GaAg$_{6}$Mg [No. 123]
functional: DFT-r2SCAN
colour parameter L*: 91
a* (CIELAB colour): -3
b* coordinate in CIELAB colour space: 10
CIELAB chroma: 10

ordered ScHf$_{0.5}$Zr$_{0.5}$ [No. 25]
functional: DFT-r2SCAN
colour parameter L*: 78
a* (CIELAB colour): 1
b* coordinate in CIELAB colour space: 8
CIELAB chroma: 8

Ag$_{4}$Te$_{3}$ [No. 227]
functional: r2SCAN+rVV10
colour parameter L*: 41
a* (CIELAB colour): 19
b* coordinate in CIELAB colour space: -27
CIELAB chroma: 33

Sn$_{4}$InMg$_{3}$ [No. 123]
functional: DFT-r2SCAN
colour parameter L*: 92
a* (CIELAB colour): 0.00
b* coordinate in CIELAB colour space: 1
CIELAB chroma: 1

YPdTl [P-62m]
functional: DFT-r2SCAN
colour parameter L*: 77
a* (CIELAB colour): -1
b* coordinate in CIELAB colour space: 4
CIELAB chroma: 4

AuTi$_{4}$C$_{2}$Sb [No. 187]
functional: DFT-r2SCAN
colour parameter L*: 76
a* (CIELAB colour): 6
b* coordinate in CIELAB colour space: 8
CIELAB chroma: 10

Pt$_{2}$RuY$_{3}$ [No. 65]
functional: DFT-r2SCAN
colour parameter L*: 77
a* (CIELAB colour): 1
b* coordinate in CIELAB colour space: 9
CIELAB chroma: 9

Au$_{2}$YCa [No. 123]
functional: DFT-r2SCAN
colour parameter L*: 73
a* (CIELAB colour): 14
b* coordinate in CIELAB colour space: 18
CIELAB chroma: 23

In$_{4}$Ag$_{3}$PtBa$_{2}$ [No. 115]
functional: DFT-r2SCAN
colour parameter L*: 85
a* (CIELAB colour): -1
b* coordinate in CIELAB colour space: 10
CIELAB chroma: 10

Sn$_{3}$Pt$_{2}$Y$_{3}$ [No. 63]
functional: DFT-r2SCAN
colour parameter L*: 73
a* (CIELAB colour): 0.00
b* coordinate in CIELAB colour space: 0.00
CIELAB chroma: 0.00

Zn$_{2}$RhMg$_{8}$ [No. 12]
functional: DFT-r2SCAN
colour parameter L*: 88
a* (CIELAB colour): -1
b* coordinate in CIELAB colour space: -1
CIELAB chroma: 2

RhHoSi [No. 62]
functional: DFT-r2SCAN
colour parameter L*: 73
a* (CIELAB colour): -4
b* coordinate in CIELAB colour space: 2
CIELAB chroma: 4

ordered PdSn$_{0.5}$Si$_{0.5}$ [No. 11]
functional: DFT-r2SCAN
colour parameter L*: 79
a* (CIELAB colour): -1
b* coordinate in CIELAB colour space: 4
CIELAB chroma: 4

ScLa$_{3}$Ge$_{2}$ [No. 71]
functional: DFT-r2SCAN
colour parameter L*: 74
a* (CIELAB colour): 3
b* coordinate in CIELAB colour space: 3
CIELAB chroma: 5

SnGa$_{3}$ [No. 225]
functional: DFT-r2SCAN
colour parameter L*: 97
a* (CIELAB colour): 0.00
b* coordinate in CIELAB colour space: 0.00
CIELAB chroma: 0.00

Ga$_{4}$In$_{3}$Mg [No. 12]
functional: DFT-r2SCAN
colour parameter L*: 94
a* (CIELAB colour): 0.00
b* coordinate in CIELAB colour space: -1
CIELAB chroma: 1

Sc3Sn7 [Cmmm]
functional: DFT-r2SCAN
colour parameter L*: 84
a* (CIELAB colour): 0.00
b* coordinate in CIELAB colour space: 1
CIELAB chroma: 1

Al$_{2}$AgY [No. 63]
functional: DFT-r2SCAN
colour parameter L*: 80
a* (CIELAB colour): 0.00
b* coordinate in CIELAB colour space: 3
CIELAB chroma: 3

ordered ScSe$_{0.5}$S$_{0.5}$ [No. 166]
functional: DFT-r2SCAN
colour parameter L*: 78
a* (CIELAB colour): -7
b* coordinate in CIELAB colour space: 46
CIELAB chroma: 46

ZnRhNiV [No. 99]
functional: DFT-r2SCAN
colour parameter L*: 79
a* (CIELAB colour): 1
b* coordinate in CIELAB colour space: 3
CIELAB chroma: 3

Al$_{2}$Ag$_{2}$Y [No. 129]
functional: DFT-r2SCAN
colour parameter L*: 73
a* (CIELAB colour): 8
b* coordinate in CIELAB colour space: 1
CIELAB chroma: 9

Fe$_{2}$YbP$_{2}$ [No. 139]
functional: DFT-r2SCAN
colour parameter L*: 73
a* (CIELAB colour): 0.00
b* coordinate in CIELAB colour space: 3
CIELAB chroma: 3

Cu$_{4}$Zr$_{3}$Mg [No. 139]
functional: DFT-r2SCAN
colour parameter L*: 73
a* (CIELAB colour): 1
b* coordinate in CIELAB colour space: 2
CIELAB chroma: 2

Au$_{2}$YGe$_{2}$ [No. 139]
functional: DFT-r2SCAN
colour parameter L*: 77
a* (CIELAB colour): -1
b* coordinate in CIELAB colour space: -1
CIELAB chroma: 2